Compound & Space group & Functional & Result \\
\hline
Eu1 Mo2 O8 Tl1 & P4/nnc, tetragonal & DFT-r2SCAN & square root of the per-axis mean-square displacement (MSD) of Tl at 0 K 0.049 Å; square root of the per-axis mean-square displacement (MSD) of Eu at 0 K 0.033 Å; square root of the per-axis mean-square displacement (MSD) of Mo at 0 K 0.036 Å; square root of the per-axis mean-square displacement (MSD) of O at 0 K 0.064 Å \\
La2Fe2O3S2 & I4/mmm & DFT-r2SCAN & square root of the per-axis mean-square displacement (MSD) of La at 0 K 0.033 Å; square root of the per-axis mean-square displacement (MSD) of Fe at 0 K 0.049 Å; square root of the per-axis mean-square displacement (MSD) of O at 0 K 0.060 Å; square root of the per-axis mean-square displacement (MSD) of S at 0 K 0.054 Å \\
CaBi$_{2}$Se$_{4}$ & R$\bar{3}$m, #166 & r2SCAN+rVV10 & square root of the per-axis mean-square displacement (MSD) of Ca at 0 K 0.052 Å; square root of the per-axis mean-square displacement (MSD) of Bi at 0 K 0.037 Å; square root of the per-axis mean-square displacement (MSD) of Se at 0 K 0.045 Å \\
Li(H$_{2}$SeO$_{3}$)(HSeO$_{3}$) & Pc, #7 & DFT-r2SCAN & square root of the per-axis mean-square displacement (MSD) of Li at 0 K 0.094 Å; square root of the per-axis mean-square displacement (MSD) of H at 0 K 0.128 Å; square root of the per-axis mean-square displacement (MSD) of Se at 0 K 0.043 Å; square root of the per-axis mean-square displacement (MSD) of O at 0 K 0.068 Å \\
Cu$_{3}$CdTi$_{4}$O$_{12}$ & Im$\bar{3}$, #204 & DFT-r2SCAN & square root of the per-axis mean-square displacement (MSD) of Cu at 0 K 0.039 Å; square root of the per-axis mean-square displacement (MSD) of Cd at 0 K 0.045 Å; square root of the per-axis mean-square displacement (MSD) of Ti at 0 K 0.042 Å; square root of the per-axis mean-square displacement (MSD) of O at 0 K 0.055 Å \\
BaSrMg$_{2}$F$_{8}$ & I$\bar{4}$, #82 & DFT-r2SCAN & square root of the per-axis mean-square displacement (MSD) of Ba at 0 K 0.039 Å; square root of the per-axis mean-square displacement (MSD) of Sr at 0 K 0.042 Å; square root of the per-axis mean-square displacement (MSD) of Mg at 0 K 0.057 Å; square root of the per-axis mean-square displacement (MSD) of F at 0 K 0.072 Å \\
Y2ScN3 & P-3m1 & DFT-r2SCAN & square root of the per-axis mean-square displacement (MSD) of Y at 0 K 0.033 Å; square root of the per-axis mean-square displacement (MSD) of Sc at 0 K 0.043 Å; square root of the per-axis mean-square displacement (MSD) of N at 0 K 0.055 Å \\
BaMo$_{2}$O$_{4}$(PO$_{4}$)$_{2}$ & P2$_{1}$/c, #14 & DFT-r2SCAN & square root of the per-axis mean-square displacement (MSD) of Ba at 0 K 0.042 Å; square root of the per-axis mean-square displacement (MSD) of Mo at 0 K 0.035 Å; square root of the per-axis mean-square displacement (MSD) of P at 0 K 0.040 Å; square root of the per-axis mean-square displacement (MSD) of O at 0 K 0.060 Å \\
rhombohedral GdCr$_{3}$(BO$_{3}$)$_{4}$ & - & r2SCAN+U & square root of the per-axis mean-square displacement (MSD) of Gd at 0 K 0.033 Å; square root of the per-axis mean-square displacement (MSD) of Cr at 0 K 0.035 Å; square root of the per-axis mean-square displacement (MSD) of B at 0 K 0.050 Å; square root of the per-axis mean-square displacement (MSD) of O at 0 K 0.054 Å \\
paracelsian (BaAl$_{2}$Si$_{2}$O$_{8}$) & - & DFT-r2SCAN & square root of the per-axis mean-square displacement (MSD) of Ba at 0 K 0.039 Å; square root of the per-axis mean-square displacement (MSD) of Al at 0 K 0.044 Å; square root of the per-axis mean-square displacement (MSD) of Si at 0 K 0.042 Å; square root of the per-axis mean-square displacement (MSD) of O at 0 K 0.059 Å \\
MnZrSe$_{3}$ & C2/m, #12 & DFT-r2SCAN & square root of the per-axis mean-square displacement (MSD) of Mn at 0 K 0.056 Å; square root of the per-axis mean-square displacement (MSD) of Zr at 0 K 0.044 Å; square root of the per-axis mean-square displacement (MSD) of Se at 0 K 0.046 Å \\
NbSiO4 & I41/amd & DFT-r2SCAN & square root of the per-axis mean-square displacement (MSD) of Nb at 0 K 0.029 Å; square root of the per-axis mean-square displacement (MSD) of Si at 0 K 0.038 Å; square root of the per-axis mean-square displacement (MSD) of O at 0 K 0.054 Å \\